Computed values

Q: What does HSE06 give for the (0 0 1) surface plane of β-iron tetraphosphide (outermost layer P, subsurface P and Fe, from the bulk band edges)?
A: The surface electron affinity χ is 4.51 eV.

Task: estimate the r2SCAN+U result for the (0 1 1) surface plane of FeB₂O₄ (P-1) (outermost layer B, subsurface 2 O, from the bulk band edges).
Answer: surface electron affinity χ 2.32 eV

Q: What does r²SCAN give for the (1 0 0) surface plane of Gd₂HfO₅ (Cmcm) (outermost layer Gd₂HfO₅, subsurface Gd₂HfO₅, from the bulk band edges)?
A: The surface electron affinity χ is 1.12 eV.

Q: What does optB88-vdW give for the (010) surface of BaAgSbSe3 (P21/m) (8.5 Å film)?
A: The surface electron affinity χ is 3.30 eV.

Q: What does r2SCAN+rVV10 give for the (001) surface of PSe (P21/c) (ending in P over Se, from the bulk band edges)?
A: The surface electron affinity χ is 3.50 eV.

Task: estimate the HSE06 result for the (10-10) surface plane of Pb₂CdSe₃ (P-3m1) (3.6 Å thin film).
Answer: surface electron affinity χ 3.63 eV

Q: What does HSE06 give for the (0001) surface of MnP2S6 (R3) (ending in 3 S over P, from the bulk band edges)?
A: The surface electron affinity χ is 5.66 eV.

Q: What does r²SCAN give for the (1 0 0) surface plane of KGaCr₂O₈ (C2/m) (outermost layer O, subsurface O and Cr, from the bulk band edges)?
A: The surface electron affinity χ is 6.14 eV.

Q: What does HSE06 give for the (100) surface of NaLi2CrO4 (I-42m) (10.0 Å film)?
A: The surface electron affinity χ is 4.16 eV.

Task: estimate the HSE06 result for the (1 0 0) surface plane of cubic double perovskite Ba₂YBiO₆ (outermost layer YBiO₄, subsurface Ba₂O₂, from the bulk band edges).
Answer: surface electron affinity χ 2.09 eV

Q: What does r2SCAN+rVV10 give for the (100) surface of Zn2Sn2Sb3P (C2) (ending in half a plane of Sb over ZnSn, from the bulk band edges)?
A: The surface electron affinity χ is 4.38 eV.

Task: estimate the r²SCAN result for the (0 0 1) surface plane of BaCu₂O₃ (Cmmm) (outermost layer a half-occupied layer of Ba, subsurface Cu₂O₃, from the bulk band edges).
Answer: surface electron affinity χ 0.97 eV

Task: estimate the r²SCAN result for the (0 1 0) surface plane of strontium gallate (SrGa₂O₄) (P2₁/c) (outermost layer O, subsurface 2 O, from the bulk band edges).
Answer: surface electron affinity χ 3.78 eV

Task: estimate the r²SCAN result for the (1 1 0) surface plane of BaMnAs₂O₈ (C2/m) (8.9 Å thin film) (remark: not the ground state).
Answer: surface electron affinity χ 4.80 eV

Q: What does HSE06 give for the (101) surface of BaAl2O4 (P212121) (ending in Ba4O4 over O, from the bulk band edges)?
A: The surface electron affinity χ is 0.09 eV.

Task: estimate the HSE06 result for the (1 1 0) surface plane of Ag₄P₂S₇ (C2/c) (outermost layer S, subsurface Ag and 2 S, from the bulk band edges).
Answer: surface electron affinity χ 3.58 eV

When Ga2O3 (C2/m) is measured, the surface electron affinity is 4 eV.
Q: What does HSE06 give for the (0 0 1) surface plane of monoclinic gallium oxide (outermost layer O, subsurface Ga, from the bulk band edges)?
A: The surface electron affinity χ is 5.03 eV.

Task: estimate the r2SCAN+rVV10 result for the (0001) surface plane of ordered W₀.₂₅Mo₀.₇₅Se₂ (P-6m2) (outermost layer Se, subsurface W, from the bulk band edges).
Answer: surface electron affinity χ 4.13 eV

Task: estimate the r2SCAN+rVV10 result for the (3 3 1) surface plane of antifluorite rubidium selenide (Fm-3m) (outermost layer Rb, subsurface Se, from the bulk band edges).
Answer: surface electron affinity χ 1.50 eV

Task: estimate the HSE06 result for the (1 1 0) surface plane of NaGe₂VO₆ (C2/c) (outermost layer O, subsurface VO, from the bulk band edges).
Answer: surface electron affinity χ 3.35 eV

Task: estimate the r²SCAN result for the (0 0 1) surface plane of Cu₂MgSiSeS₃ (Cm) (outermost layer a half-occupied layer of Cu, subsurface SeS, from the bulk band edges).
Answer: surface electron affinity χ 3.10 eV

Q: What does HSE06 give for the (1 0 0) surface plane of SrCu₂S₂ (Pnma) (outermost layer Cu, subsurface Cu and S, from the bulk band edges)?
A: The surface electron affinity χ is 3.33 eV.

Q: What does r²SCAN give for the (1 0 0) surface plane of RbNa₂NiO₂ (I4/mmm) (outermost layer RbNa₂NiO₂, subsurface RbNa₂NiO₂, from the bulk band edges)?
A: The surface electron affinity χ is 1.50 eV.

Q: What does r²SCAN give for the (14-50) surface plane of barium hexafluoroiridate(IV) (BaIrF₆) (R-3) (outermost layer F (out of BaIrF₂), subsurface a half-occupied layer of F, a half-occupied layer of F, BaIrF (out of BaIrF₂) and 2 F, from the bulk band edges)?
A: The surface electron affinity χ is 6.23 eV.

Task: estimate the PBEsol result for the (11-20) surface plane of Ga₄BAs₃Sb₂ (R3m) (6.0 Å thin film).
Answer: surface electron affinity χ 4.81 eV

Measurements on MoO3 (Pnma) find a surface electron affinity of 6.4 eV.
Task: estimate the HSE06 result for the (11-20) surface plane of molybdenum trioxide (MoO₃) (R3c) (outermost layer 2 O, subsurface O, from the bulk band edges).
Answer: surface electron affinity χ 6.01 eV

Q: What does HSE06 give for the (2 0 -1) surface plane of Cr₂VS₄ (C2/m) (outermost layer S, subsurface Cr, from the bulk band edges)?
A: The surface electron affinity χ is 4.28 eV.

Q: What does SCAN+rVV10 give for the (0 1 0) surface plane of LuH₂O₂Cl (P2₁/m) (3.5 Å thin film)?
A: The surface electron affinity χ is 1.72 eV.

Task: estimate the HSE06 result for the (110) surface of Sr2FeSbO6 (I4/m) (ending in O over FeSbO2, from the bulk band edges).
Answer: surface electron affinity χ 3.18 eV

Q: What does HSE06 give for the (1 1 1) surface plane of ScCrF₆ (Fm-3m) (outermost layer a half-occupied layer of Cr, subsurface 3 F, from the bulk band edges)?
A: The surface electron affinity χ is 4.55 eV.

Task: estimate the r²SCAN result for the (001) surface of Nb2P4O15 (P21) (ending in O over O, O, O and Nb, from the bulk band edges).
Answer: surface electron affinity χ 4.74 eV

Task: estimate the HSE06 result for the (1 1 2) surface plane of ordered NiPSe₁.₅S₁.₅ (P1) (outermost layer S (out of PS), subsurface Se, Ni, P (out of PS) and Se, from the bulk band edges).
Answer: surface electron affinity χ 3.82 eV